Simulation summary

DFT (r2SCAN) run on Zn2Cr7SbSe2S6 (P-31m, #162) finished: lattice mismatch strain on GaN(0001) (best symmetry-preserving match) = 0.4 %, minimum matching area on GaN(0001) within 2% lattice mismatch = 35 Å², misfit strain for the best simple symmetry-preserving match to GaN(0001) = 0.4 %, epitaxial strain on GaN(0001) (best simple match) = 0.4 %